Calculated properties

Q: What does r²SCAN+U give for SrYMn2O6 [Pmn21]?
A: The ρλ product along the least favorable axis is 40.6 ×10⁻¹⁶ Ω m² and the spin polarization of the current is 100 %.

Task: estimate the OFR2 result for PtRu₇ [#123].
Answer: atomic volume 13.6 A^3/atom

Q: What does MS2 give for Co2TaSi2 [I4/mmm] (remark: doubtful: it includes the strain energy of another functional's geometry)?
A: The heat of formation is -0.39 eV per atom.

Q: What does r²SCAN+rVV10 give for the 1L-α-In₂Se₃ (octahedral In down)/VTe₂ interface?
A: The work of adhesion W_adh for rigid separation is 0.267 J m-2, the monolayer–substrate separation is 3.56 Å, the contact work function is 4.83 eV and the VL shift on addition of the two-dimensional layer is -0.876 eV.

Q: What does r²SCAN+rVV10 give for Tl3LaAc2Te6 [C2/m]?
A: The energy above the convex hull is 19 meV per atom, the E_coh per atom is 4.16 eV per atom, the density is 7.01 g/cm³ and the formation energy per atom including spin-orbit coupling is -1.285 eV per atom.

Task: estimate the r²SCAN+rVV10 result for RhOF [#59] (at 300 K).
Answer: 50% thermal conductivity accumulation frequency at 100 nm grain size 147 cm⁻¹ and 90% thermal conductivity accumulation frequency at 100 nm grain size 247 cm⁻¹

Task: estimate the r²SCAN+rVV10 result for LiAt·H₂O [#51].
Answer: hole effective mass along the a axis 0.47 m_0, c-axis hole effective mass 0.65 m_0 and b-axis hole mass m_h,b 2.5 m_0

Q: What does PBEsol give for Al₃Mn₂Ir [#123]?
A: The electronic density of states near the Fermi level (within about 0.2 eV) is 0.676 states/eV per atom, the DOS spin polarization near E_F is -76.61 %, the largest atomic spin magnetic moment is 1.781 μB, the E_MAE (easy axis > 0) is 0.025 meV per atom, the magnetocrystalline anisotropy energy per unit volume (positive values favor an easy axis) is 0.313 MJ/m³ and the element-resolved orbital moment for the most magnetic element is 0.040 μB.

Task: estimate the r2SCAN result for Y8P3NS4 [R-3m].
Answer: abs. cross section per particle volume (small sphere in water, 400–700 nm) 13 μm²/μm³ and abs. cross section per particle volume (small sphere in water, 700–1350 nm) 27 μm²/μm³

Q: What does HSE06 + spin-orbit coupling give for valence-band holes in Zn₂SiS₄ [#121]?
A: The Seebeck coefficient at room temperature and a carrier concentration of 1e+18 cm⁻³ is 548 uV/K, the Seebeck coefficient at room temperature and a carrier concentration of 1e+19 cm⁻³ is 353 uV/K, the Seebeck coefficient at room temperature and a carrier concentration of 1e+20 cm⁻³ is 186 uV/K and the Seebeck coefficient at room temperature and a carrier concentration of 1e+21 cm⁻³ is 106 uV/K.

Task: estimate the r2SCAN result for ZnY₂O₄ [#12].
Answer: energy above the convex hull 63 meV per atom, E_coh per atom 6.18 eV per atom and density 5.18 g/cm³

Task: estimate the HSE06 result for RuCo₂WP₄ [#187].
Answer: computed E_gap 0.00 eV

Task: estimate the r2SCAN result for TaBi₂O₅F [#29].
Answer: average partial charge on bismuth by Bader partitioning 2.02 e, average partial charge on tantalum by Bader partitioning 3.03 e, average partial charge on oxygen by Bader partitioning -1.25 e and average partial charge on fluorine by Bader partitioning -0.82 e

Task: estimate the r²SCAN+rVV10 result for RhBiS [#198].
Answer: modulus of rigidity 69 GPa and E 175 GPa

Q: What does HSE06 + spin-orbit coupling give for CB electrons in TaCu₂TlS₄ [#40]?
A: The Seebeck coefficient at 900 K and a carrier concentration of 1e+18 cm⁻³ is -730 uV/K, the Seebeck coefficient at 900 K and a carrier concentration of 1e+19 cm⁻³ is -532 uV/K, the Seebeck coefficient at 900 K and a carrier concentration of 1e+20 cm⁻³ is -335 uV/K and the Seebeck coefficient at 900 K and a carrier concentration of 1e+21 cm⁻³ is -148 uV/K.

Task: estimate the r²SCAN+rVV10 result for LiCsSiAs₂ [#67].
Answer: energy above the convex hull 56 meV per atom, E_coh per atom 3.20 eV per atom and density 3.73 g/cm³

Q: What does PBEsol+DMFT give for MnB₄ [#71]?
A: The maximum PM-phase persistent d-shell moment is 0.454 μB, the max. instantaneous d moment is 1.800 μB and the mass enhancement m*/m is 1.981.

Q: What does r2SCAN give for SiP₂O₇ [#176]?
A: The first-order pressure coefficient of the electronic gap is 78.7 meV/GPa, the computed ∂E_g/∂(ln V) is -6.71 eV, the computed direct band gap deformation potential ∂E_g,dir/∂ln V is -6.71 eV and the bulk modulus of elasticity is 85.3 GPa.

Q: What does r2SCAN give for GaCu₂LaGe [#129]?
A: The La-site V_zz is 6.07 ×10²¹ V/m², the asymmetry parameter of the electric field gradient at La is 0.00, the absolute value of eQV_zz/h at the lanthanum nucleus is 30.2 MHz, the highest-frequency La NQR line is 6.48 MHz, the Ga-site V_zz is -5.86 ×10²¹ V/m² and the asymmetry parameter of the electric field gradient at Ga is 0.00.

Q: What does r²SCAN+U give for MgCrAs2O7 [P21/c]?
A: The energy above the convex hull is 108 meV per atom and the density is 4.14 g/cm³.

Q: What does r²SCAN with HSE06's shift give for hafnium aluminum titanium oxide glass (Al/(Hf+Al+Ti) = 0.38, Ti/(Hf+Al+Ti) = 0.05) (remark: a learned potential made the glass)?
A: The computed Tauc optical gap is 4.671 eV and the n(633 nm) is 1.970.

Q: What does r2SCAN give for PtZrCa [#129]?
A: The computed E_gap is 0.00 eV.

As measured, AlN (P63mc) has a refractive index of 2.15 (at 413.3 nm).
Task: estimate the r2SCAN result for w-AlN (on the r2SCAN+D4 structure) (remark: of the electrons alone, at long wavelengths).
Answer: optical index n 2.05 and birefringence magnitude 0.0469

Task: estimate the r2SCAN result for Sn₂Hf [#70].
Answer: density 9.19 g/cm³, decomposition energy (negative if stable) 98 meV per atom, E_coh per atom 4.46 eV per atom and N(E_F) 0.58 per eV per atom